Computed values

TiNb₄Te₈ in P6₃/mmc, No. 194 | r2SCAN+rVV10 | average Bader charge of Ti 1.38 e | average Bader charge of Nb 1.12 e | average Bader charge of Te -0.73 e
Pd₅GaTe in P4/mmm, No. 123 | r2SCAN | average Bader charge of Pd -0.19 e | average Bader charge of Ga 0.70 e | average Bader charge of Te 0.23 e